DFT results

1. Ag3VSe3S in R3m: r2SCAN and r2SCAN+rVV10 high-frequency dielectric constant ε∞ 6.09, lattice contribution to the permittivity ε_latt 0.56, real part of the refractive index 2.47, n_max − n_min 0.052, reflectivity below the band gap 0.179, electronic polarisability 33.0 Å³ per formula unit
2. KTl(BH4)2 in R-3m: r2SCAN shifted to the HSE06 gap direct optical absorption onset E_onset at 1 μm⁻¹ 5.79 eV, calculated absorption onset relative to the band gap 0.42 eV, direct optical absorption onset E_onset at 10 μm⁻¹ 6.00 eV, direct-transition absorption coefficient α(589 nm) 0.00 per μm, maximum theoretical PV efficiency for a 0.5-micrometer-thick absorber (direct absorption only) 0.0 %
3. Sc4AgAl3 in Pmmm: r²SCAN unscreened Drude plasma energy 3.34 eV, smallest principal Drude plasma energy ħω_p 2.86 eV, energy of the lowest plasmon mode 13.63 eV, −ε′/ε″ (633 nm) 0.09, opaque-surface solar absorptance α_sol 44 %, VLT (10 nm film) 24 %
4. brownmillerite Sr2MnGaO5(110) slab, terminated by a half layer of Mn, with SrO beneath, from the bulk band edges: HSE surface EA 2.11 eV
5. Si64N9H27 glass (at.%, 2.388 g/cm3): r2SCAN+rVV10 (remark: a learned potential made the glass; this method failed its lab check; its conductivities tend to be low) harmonic (Allen-Feldman) thermal conductivity at 100 K 0.370 W m-1 K-1, harmonic (Allen-Feldman) thermal conductivity at 150 K 0.486 W m-1 K-1, harmonic (Allen-Feldman) thermal conductivity at 200 K 0.556 W m-1 K-1, harmonic (Allen-Feldman) thermal conductivity at 250 K 0.601 W m-1 K-1, harmonic (Allen-Feldman) thermal conductivity at 400 K 0.666 W m-1 K-1, harmonic (Allen-Feldman) thermal conductivity at 500 K 0.685 W m-1 K-1
6. Na3BP2 in P21/c, point defect P_{i}, at the allowed chemical potentials that minimize its formation energy: r2SCAN with HSE06 band edges formation energy (EF = Eg/2) 1.64 eV
7. Ge50Si11Se39 glass: r2SCAN+rVV10 (remark: a learned potential made the glass) Born effective charge averaged over Ge atoms 1.09 e, Born effective charge averaged over Se atoms -1.90 e, Born effective charge averaged over Si atoms 1.83 e
8. SbF5 in I4/m: r2SCAN+rVV10 elastic constant C11 32.1 GPa, elastic constant C12 11.3 GPa, elastic constant C13 7.0 GPa, elastic constant C33 266 GPa, elastic constant C44 19.6 GPa, elastic constant C66 16.7 GPa
9. K2Ni4Te3Se in Amm2: DFT-LDA calculated electronic band gap 0.00 eV
10. monoclinic Sr2ScSbO6, point defect La_{Sr}: r2SCAN with HSE06 band edges unpaired electron number in the q = +1 state 0.00, unpaired electron number in the q = 0 state 1, unpaired electron number in the q = -1 state 0.00
11. Y3Pt12Ga in P4/mmm: r²SCAN ε2^inter(3 eV) 17, ε2^inter(5 eV) 10
12. ScGaTeO6 in P-31c, T/K = 600: r²SCAN κ_lat 5.3 W m-1 K-1, kL (no isotope scattering) 5.3 W m-1 K-1, lattice thermal conductivity at a crystallite size of 100 nm 4.0 W m-1 K-1, lattice thermal diffusivity αL 1.6 mm²/s, constant-volume heat capacity 3.39 MJ/(m³ K), Cv-weighted anharmonic phonon linewidth as % of frequency 2.8
13. SnPbMg2Se2Te2 in P3m1, -1% biaxial strain in the (0001) plane: HSE V/N 31.5 Å³ per atom
14. Rb3Sr2PaO6 in C2/m: r²SCAN electron effective mass along a direction 9° from [101] 10 m0, conduction-band effective mass along b 11 m0, electron effective mass along a direction 4° from [10−1] 20 m0
15. CdInNO in Pmc21: r²SCAN V/N 16.0 Å³ per atom
16. Rb2OsF6 in P-3m1: r²SCAN V/N 16.4 Å³ per atom
17. RuPt in P4/nmm: SevenNet-0 (machine-learned potential) (remark: without LO-TO splitting) top zone-centre optical mode 254 1/cm
18. SiSn in Pmma, at 8 gigapascals: r²SCAN V/N 24.4 Å³ per atom
19. Mg2Ge3O8 in C2/m: r²SCAN compression modulus 162 GPa
20. Ca2Ru2O7 in Fd-3m: r²SCAN DOS near EF (about ±0.4 eV) 0.650 states/eV per atom
21. corundum (Al2O3), Ge_{Al}-V_{O} pair: HSE (remark: Ge_Al–v_O can rearrange into a lower defect) E_bind (Ge_{Al}^{1+} + V_{O}^{2+} ⇌ (Ge_{Al}–V_{O})^{3+}, energy cost of separating the pair) -0.91 eV, E_bind (Ge_{Al}^{1+} + V_{O}^{0} ⇌ (Ge_{Al}–V_{O})^{1+}, energy cost of separating the pair) 1.95 eV, E_bind (Ge_{Al}^{0} + V_{O}^{0} ⇌ (Ge_{Al}–V_{O})^{0}, energy cost of separating the pair) 2.19 eV, E_bind (Ge_{Al}^{1-} + V_{O}^{0} ⇌ (Ge_{Al}–V_{O})^{1-}, energy cost of separating the pair) 1.46 eV, E_bind (Ge_{Al}^{2-} + V_{O}^{0} ⇌ (Ge_{Al}–V_{O})^{2-}, energy cost of separating the pair) 2.60 eV
22. PdPtAl3 in P3m1: r²SCAN elastic constant C11 253 GPa, elastic constant C12 105 GPa, elastic constant C13 93.9 GPa, elastic constant C33 302 GPa, elastic constant C44 79.0 GPa, elastic constant C14 7.5 GPa
23. ZnGaAsS in R3m, point defect Al_{Zn}, at the allowed chemical potentials that minimize its formation energy: r2SCAN with HSE06 band edges formation energy at the VBM for charge state +1 -0.56 eV, formation energy at the VBM for charge state 0 1.34 eV, formation energy at the VBM for charge state -1 3.95 eV
24. CuZn2AlS4 in I-42m, Cu vacancy: DD-RSH-CAM (0/1−) thermodynamic transition level above the valence band edge 1.22 eV, (0/1−) thermodynamic transition level below the conduction band edge 2.72 eV
25. pharmacolite (CaHAsO4·2H2O): r2SCAN + spin-orbit coupling valence-band spin splitting 1 meV, conduction-band spin splitting 0.00 meV
26. SrPuO3 in Pnma: r2SCAN+U local magnetic moment on Pu 3.58 μB
27. Sr2Pt in Pnnm: r²SCAN N(EF) with SOC 0.24 per eV per atom
28. IrTeBr in P3m1: r2SCAN+rVV10 calculated density 8.595 g/cm^3, nearest-neighbor distance averaged over all atoms 2.613 Å, lattice parameter a 3.798 Å, unit cell dimension c 6.182 Å, ⟨dNN⟩ (Ir site, 6-fold coordination) 2.630 Å
29. LuNi4Au in F-43m: HSE min. optical phonon freq. at Γ (imag. as negative) 109.1 1/cm
30. Ba2BiTaS6 in C2/m: r2SCAN+rVV10 E above hull 82 meV/atom, cohesive energy per atom 4.87 eV per atom, calculated density 5.50 g/cm^3, formation energy with SOC -1.453 eV per atom
31. Nb4Cr3Ru in Pmmm: r²SCAN calculated electronic band gap 0.00 eV
32. Ta2Ni3S8 in Pbam: HSE06 + spin-orbit coupling intrinsic electron or hole concentration at 600 K 7.3e+15 per cm³, intrinsic electron or hole concentration at 900 K 4.3e+17 per cm³